First-principles data

Calculations on PdCrO2 (R-3m) with AM05 yield an orientation-averaged shear modulus G of 62.5 GPa, a polycrystalline Young's modulus E of 168 GPa, an aggregate Poisson's ratio of 0.342, a single-crystal elastic constant C11 of 208 GPa, a single-crystal elastic constant C12 of 101 GPa and a single-crystal elastic constant C13 of 158 GPa. Calculations on LaSnGe (Cmcm) with r²SCAN yield a K0 of 57 GPa. With r²SCAN, we obtain for a random alloy of Ni₁.₅Cu₁.₅Pt (Pm3̄m, No. 221) a mean absolute spin magnetic moment within Ni atomic spheres of 0.85 μB and a mean absolute spin magnetic moment within Pt atomic spheres of 0.20 μB. Calculations on the Mn-Co compound MnCo₇ (Fm3̄m, No. 225) ((001) biaxial strain, ε = -1%) with MEAM (force field) yield a volume of 11.0 A^3/atom. With r2SCAN+rVV10, we obtain for the body-centered cubic Nb(100)/rhombohedral KLaO₂(101̄4) interface a smallest cross-interface atomic separation of 2.06 Å and an interfacial dipole of 3.03 eV. With r2SCAN+rVV10, we obtain for SbAsO4 (P21/m) (remark: without LO-TO splitting) a highest optical phonon frequency at Γ of 899 1/cm. With OFR2, we obtain for Pt2Mo-type MoNi₂ a computed Eg of 0.00 eV. With r2SCAN+rVV10, we obtain for amorphous As₄₆Sb₁₈Se₃₆ (remark: a learned potential made the glass) a density ρ of 4.941 g cm⁻³, a tensile modulus of 21.423 GPa, an average number of nearest neighbors per atom of 2.690, a bond length averaged over all bonds of 2.546 Å and an E_form of -0.008 eV/atom.